Compound & Space group & Functional & Birefringence in HSE06 & Refractive index in HSE06 \\
\hline
Ag2CdSiS4 & Pc & HSE06, on the structure from r2SCAN, of the electrons alone, at long wavelengths & 0.051 & 2.315 \\